compound	space group	theory	result
Hf3Co2Zn3	P-62m	r²SCAN	cell volume V (Z = 1) 128.1 Å³; volume per atom 16.02 Å³
huanzalaite (WMgO4)	-	TM	conventional cell volume 131.5 Å³; number of formula units Z 2
Mg2PdGa	F-43m	r²SCAN	unit cell volume (Z = 4) 261.8 Å³
CaTa2Ru3	P4/mmm	GGA-PBEsol	volume of the unit cell (6 atoms) 100.8 Å³; volume per atom 16.80 Å³
Ga6PAs5	#8	GGA-PBEsol	unit-cell volume (24 atoms) 533.0 Å³
Cd2PtLi	#225	PET-OMAD-S (machine-learned potential)	conventional cell volume (16 atoms) 267.6 Å³
ScCuAg2	P4mm	LDA	unit cell volume (4 atoms) 63.94 Å³
SnAlCr2Ti4	#166	optB86b-vdW	cell volume V (hexagonal axes) 369.4 Å³; number of atoms in the cell 24; volume per atom 15.39 Å³
VLa2O5	#19	r2SCAN+U	unit cell volume 421.8 Å³; number of atoms in the cell 32
Ga2InZr	#119	HSE	cell volume 151.5 Å³; number of atoms in the cell 8; volume per atom 18.94 Å³
BaCoIn3	Pm-3m	r²SCAN	unit cell volume 129.2 Å³; number of formula units Z 1; volume per atom 25.84 Å³
Sc2O3	#164	GGA-PBE	volume of the unit cell 55.93 Å³; number of formula units Z 1; volume per atom 11.19 Å³
CaSrSi2F12	#148	r²SCAN	volume of the unit cell (hexagonal axes) 659.0 Å³; number of formula units Z 3; volume per atom 13.73 Å³
Ga2Pt5Pd	#55	r²SCAN	cell volume (16 atoms) 237.9 Å³
Ag2PdI6	#162	r²SCAN	conventional cell volume (Z = 1) 288.3 Å³
ZnSnSrSb2	#36	GGA-PBEsol	unit cell volume 563.2 Å³; number of formula units Z 4; volume per atom 28.16 Å³
AgCa2	#140	PET-OMAD-S (machine-learned potential)	conventional cell volume (12 atoms) 354.6 Å³
BeNaRbF4	#173	r²SCAN	unit-cell volume (Z = 2) 226.9 Å³
PdHf8	#139	SG4	cell volume (18 atoms) 372.1 Å³
Ag4CuS2	#166	r²SCAN	volume of the unit cell (hexagonal axes) 383.7 Å³; number of formula units Z 3
Os2TmSi2	#139	r²SCAN	volume of the conventional unit cell 163.7 Å³; number of formula units Z 2
InNb2	#139	r²SCAN	volume of the unit cell (Z = 2) 116.2 Å³; volume per atom 19.36 Å³
Pt2Mo-type MoNi2	Immm	r²SCAN	cell volume (6 atoms) 72.12 Å³
Rh2Mn2S5	#15	r2SCAN+rVV10	volume of the unit cell (36 atoms) 591.1 Å³
NaO	P-6m2	GGA-PBEsol	cell volume 51.16 Å³; number of atoms in the cell 4
MgZn3O4	P-43m	rigid-ion Morse (force field)	conventional cell volume 94.14 Å³; number of formula units Z 1; volume per atom 11.77 Å³
lithiated spinel TiLiO2	-	r²SCAN	cell volume V 576.6 Å³; number of formula units Z 16
YInO2	#47	r²SCAN	unit-cell volume 58.07 Å³; number of atoms in the cell 4
ZrHf2Lu	#187	MACE-MPA-0 (machine-learned potential)	unit cell volume 96.32 Å³; number of formula units Z 1
GaAlNAs	#25	PBE+D3(BJ)	cell volume (4 atoms) 64.72 Å³; volume per atom 16.18 Å³
Ge4S2TeSe	#6	rVV10	cell volume V 200.4 Å³; number of formula units Z 1
Ti2Na2Sb2O	#139	BEEF-vdW	unit cell volume 292.7 Å³; number of formula units Z 2